Computed values

With DFT (r2SCAN), we obtain for orthorhombic ScHf$_2$Fe$_4$Ge$_4$ in Immm a density of states at the Fermi level of 0.44 per eV per atom.